First-principles data

1. CaSr2Bi2 in P-3m1: PET-OMAD-S (machine-learned potential) lowest zone-centre optic mode frequency (negative when imaginary) 53.12 cm-1, mean linear thermal expansivity at room temperature 14.23 10⁻⁶/K, linear thermal expansion coefficient perpendicular to the c axis at room temperature 23.95 10⁻⁶/K, c-axis coefficient of thermal expansion (CTE) at room temperature -5.215 10⁻⁶/K, Grüneisen γ(300 K) 1.149, isobaric heat capacity at room temperature 124.30 J/(mol K)